Calculated properties

* Cu₂ThSb₂ (space group P3̄m1): r2SCAN+D3(BJ)-ATM+SOC density of states within about 0.2 eV of the Fermi level 0.094 states/eV per atom